First-principles data

LaFePtGe2 (I-4m2) / MACE-MPA-0 (machine-learned potential) / volume of the conventional unit cell (Z = 2): 187.5 Å³
SrNi2Ge (P6_3/mmc) / r²SCAN+rVV10 / volume of the conventional unit cell (8 atoms): 150.2 Å³ / volume per atom: 18.77 Å³